TiNi2Cu (space group I-4m2) by r²SCAN (remark: doubtful) -> Drude plasma energy (along c) 3.571 eV